DFT results

With an optimally tuned hybrid (PBE-based, with a spin-orbit correction), we obtain for SiSe [No. 36] a calculated Eg^dir − Eg (optimally tuned hybrid) of 0.07 eV.